DFT results

D019 Ti3Sn [P63/mmc]
functional: HSE12s
unit cell volume (Z = 2): 140.7 Å³

trigonal Cd₃Hg₃S₅Se [P3m1]
functional: DFT-PBEsol
volume of the conventional unit cell: 308.8 Å³
number of formula units Z: 1